Calculated properties

At the HSE level, strontium magnesium nitride (SrMg2N2) (space group P-3m1, no. 164) shows a calculated electronic band gap of 2.9 eV.
At the r²SCAN level, lead scandium osmium oxide (Pb2ScOsO6) (space group C2/m, no. 12) shows a formation enthalpy of -1.9 eV/atom.
At the r2SCAN+D3(BJ)-ATM level, a 2D form of 3R-S2W (space group R3m, no. 160) (3 layers) shows a cleaving energy of 0.3 J/m^2.
According to r²SCAN, intermetallic Pd2VSn (space group I4/mmm, no. 139) has a volumetric mass density of 9.78 g/cm³, an energy of cohesion of 4.43 eV/atom and a DOS at the Fermi level of 0.533 per eV per atom.